* Hf3O (R-3c): r2SCAN unit cell volume (hexagonal axes) 407.8 Å³, number of formula units Z 6, volume per atom 16.99 Å³
* GdBr2I (Cmcm): r2SCAN unit cell volume (Z = 4) 535.5 Å³
* Nb3Ru3Ge2Si (P31m): PET-OMat-S (machine-learned potential) volume of the unit cell 138.9 Å³, number of formula units Z 1
* Al2Ga4N4SbP (Cm): SOGGA unit-cell volume (Z = 2) 343.3 Å³, volume per atom 14.31 Å³
* RhScY3 (C2/m): r2SCAN unit cell volume (20 atoms) 566.2 Å³, volume per atom 28.31 Å³
* CaMg4Ag2 (P42/mnm): PBEsol cell volume V 313.2 Å³, number of formula units Z 2, volume per atom 22.37 Å³
* Al2InP3 (Immm): PET-OMAD-S (machine-learned potential) volume of the conventional unit cell 209.1 Å³, number of formula units Z 2
* Cu7S5SeTe (R3m): PET-MAD-S 1.6 (machine-learned potential) unit cell volume (hexagonal axes, 42 atoms) 780.1 Å³